[r²SCAN] SrSeO4 [I4_1/a]: bulk modulus divided by modulus of rigidity = 2.17, longitudinal sound velocity vL = 5.21 km/s, shear sound velocity = 2.78 km/s, mean sound velocity vm = 3.11 km/s, Debye temperature = 385 K, minimum lattice thermal conductivity κ_min = 1.0 W m⁻¹ K⁻¹
[r²SCAN] Pd2OF3 [Pm]: bulk modulus divided by modulus of rigidity = 3.39, longitudinal sound velocity vL = 4.57 km/s, shear sound velocity = 2.10 km/s, mean sound velocity vm = 2.37 km/s, Debye temperature = 301 K, minimum lattice thermal conductivity κ_min = 0.89 W m⁻¹ K⁻¹